## CrRe2Ir2 [P63/mmc]
r²SCAN results
net moment per formula unit: 0.00 μB

## Lu7BiMo4O24 [P1]
r2SCAN+U results
net moment per formula unit: 0.00 μB

## half-Heusler CePtBi
LDA results
remark: other calculations of this phase find no net moment
net magnetic moment per f.u.: 0.80 Bohr magnetons

## NaTc3As2 [C2/m]
r²SCAN results
magnetic moment: 0.00 μB/formula unit

## CaMg4Ge3 [P4/mmm]
r²SCAN results
magnetic moment: 0.00 μB/formula unit

## Y3GeS2 [Immm]
r²SCAN results
magnetic moment per formula unit: 0.00 μB

## MnFeV2O7 [C2]
GGA-PBE results
remark: another spin order may be lower
magnetic moment: 9.02 μB/formula unit

## Mn5Ge [R32]
WC results
remark: not the ground state
magnetic moment: 1.70 μB per formula unit

## Ni7Ge [Pmm2]
AM05 results
remark: another spin order may be lower
total magnetic moment per formula unit: 2.09 μB

## palladium(III) chloride (PdCl3) [Immm]
r2SCAN+rVV10 results
total spin moment: 0.1 μB per formula unit

## YbAgGe [P-62m]
r2SCAN+rVV10 results
magnetic moment: 0.44 μB/formula unit

## Nb2VS6 [Cm]
LDA results
magnetic moment: 0.00 μB/formula unit

## ZrCoAs [Pnma]
r²SCAN results
remark: the magnetic order is undecided
magnetic moment: 0.00 μB per formula unit

## YSiF [Cmcm]
r²SCAN results
total magnetic moment: 0.00 μB per formula unit

## FeCoPd [P3m1]
LDA results
remark: another spin order may be lower
total magnetic moment: 4.63 μB/formula unit

## Zr4NbGe2Si [I4/mcm]
GGA-PBEsol results
total magnetic moment: 0.00 μB per formula unit